Simulation summary

HfO2 (space group P42/nmc), holes
functional: PBEsol on HSE06 bands+SOC
remark: The mobility isn't shown to be converged with the carriers' mesh of wavevectors; Its two meshes differ by a factor of 1.5 or more, so the mobility and what follows from it may be far off; At their thermal speed the carriers would travel less than 0.5 nm between collisions, so transport in bands, which the calculation assumes, doesn't hold
drift mobility μa along a at T = 300 K: 4.8 cm2/V·s
carrier drift mobility in the c direction at 300 K: 2.3 cm2/V·s

rhombohedral BiI3, point defect Bi_i
functional: r2SCAN+rVV10 with HSE06 band edges
remark: further charges may be stable
zero-phonon line for electron capture in charge state 0: 1.56 eV
reorganization energy for electron capture by the q = 0 defect: 0.34 eV
avg. phonon energy (e⁻ capture at q = 0): 13 meV
lower bound to the Huang-Rhys S factor for electron capture at a centre in charge state 0: 26.1
classical energy barrier to non-radiative electron capture by the defect in charge state 0: 1.09 eV
vertical emission energy for radiative electron capture by the 0 state: 1.22 eV

Hf5 Pd1 (space group P4/mmm)
functional: PBEsol+SOC
N(E) within ~0.2 eV of EF: 1.046 states/eV per atom

C2 Hf1 Sb2 Zr3 (space group P3m1)
functional: r²SCAN
400–700 nm absorption cross section per volume of a sphere in water in the small-particle limit: 17 μm²/μm³
700–1350 nm absorption cross section per volume of a sphere in water in the small-particle limit: 5.6 μm²/μm³

Na8ZrO6 (space group R-3)
functional: HSE06
calculated electronic band gap: 4.35 eV

Pd3 Sn4 Sr2 Zn1 (space group P-4m2)
functional: r²SCAN
crystal density: 7.35 g/cm^3

a-Zr0.54La0.31Hf0.15O1.85
functional: r2SCAN+rVV10
remark: a learned potential made the glass
volumetric mass density: 6.27 g/cm^3

BaCaO2 (space group Pnma), Ba vacancy, in the growth that favours it most
functional: r2SCAN with HSE06 band edges
remark: further charges may be stable
energy of formation for net charge +2 with the electron chemical potential at the VBM: 3.27 eV
energy of formation for net charge 0 with the electron chemical potential at the VBM: 3.56 eV
energy of formation for net charge -1 with the electron chemical potential at the VBM: 3.66 eV
energy of formation for net charge -2 with the electron chemical potential at the VBM: 4.69 eV

K1 Li2 Sb1 Se4 (space group I-42m), (100) face, 10.5 Å film
functional: mBEEF
remark: doubtful: it includes the strain energy of another functional's geometry
surface energy per unit area: 0.24 J m⁻²

Ca1 O3 Se1 (space group P21)
functional: r²SCAN
formation energy: -2.02 eV per atom

Al3 Ca2 Ga1 Pd4 (space group P-4m2)
functional: r²SCAN
ρλ figure of merit along the worst transport axis: 22.7 ×10⁻¹⁶ Ω m²

Cs2 F6 Rh1 (space group I4/mmm)
functional: r²SCAN
electron density-of-states effective mass: 5.4 mₑ
Nc at 300 K: 3.2e+20 cm^-3
energy separation to the next conduction band of the same spin: 2.45 eV
energy separation to the opposite-spin conduction band minimum: 2.29 eV
hole effective mass mp*: 40 mₑ
density-of-states mass md* for holes: 23 mₑ

Hg0.0625Mg0.9375S0.9375Te0.0625/InxAl1−xP (x = 0.4375) heterostructure on a (110) Ge substrate
functional: HSE06+SOC
calculated band gap Eg of In0.4375Al0.5625P: 2.196 eV

wurtzite BP (space group P63mc)
functional: LDA
formation energy: -0.44 eV per atom
measured: BP (cubic, F-43m): formation enthalpy -115.5 kJ/mol (298 K)

Mn1 N1 Zn1 (space group Cm)
functional: r2SCAN+SOC
MAE per unit volume: 0.54 MJ/m³
magnetocrystalline anisotropy energy: 0.12 meV per magnetic atom

Mg14 Sc1 Y1 (space group P4/mmm)
functional: r²SCAN
shear modulus: 27.1 GPa
elastic modulus: 66.7 GPa
Poisson's ratio ν: 0.23
crystal density: 2.12 g/cm^3
inverse volume compressibility: 41.4 GPa
AU: 1.7

příbramite (CuSbSe2) (space group Pnma), Sb on Cu's site
functional: r2SCAN+rVV10 with HSE06 band edges
remark: further charges may be stable
transition level ε(+2/+1) measured from the VBM: 1.17 eV
transition level ε(+2/+1) measured down from the CBM: 0.04 eV
transition level ε(+1/0) measured from the VBM: 1.20 eV
transition level ε(+1/0) measured down from the CBM: 0.01 eV

Cs2 Ge1 O13 P4 (space group P-1)
functional: HSE06
high-frequency relative permittivity: 2.44
real part of the refractive index: 1.56
birefringence: 0.024
sub-bandgap reflectance: 0.048
electronic polarizability: 23.9 Å³ per formula unit

CrVO4-type TiPO4 (space group Cmcm)
functional: r²SCAN
magnetic moment per atom: 0.00 Bohr magnetons per atom

Mg2 Na2 P1 Sb1 (space group P4mm)
functional: r²SCAN
formation energy: -0.68 eV per atom

H1 O5 S1 Sm1 (space group P21/c)
functional: r²SCAN
αe: 5.15
polaron binding energy E_pol (electron): 305 meV
average ħω_LO: 54 meV

Ca2Sb2O2Se3 (space group C2/m), (110) surface, ending in Se over SbO
functional: r²SCAN
calculated surface gap: 0.44 eV

Al3 Cu4 Rh1 (space group P3m1)
functional: HSE06
remark: doubtful: it includes the strain energy of another functional's geometry
formation energy: -0.15 eV per atom

Co2 Mg1 Zr2 (space group P4/mbm)
functional: r2SCAN+SOC
orbital magnetic moment of zirconium with spins along c: 0.002 μB
orbital magnetic moment of cobalt with spins along c: 0.056 μB
orbital moment of Zr for a-axis magnetisation: -0.001 μB
orbital moment of Co for a-axis magnetisation: 0.050 μB